Simulation summary

Compound, Symmetry, Method, Volume [Å³/atom]
CdBaPo₂, Pnma, HSE06+D3, 36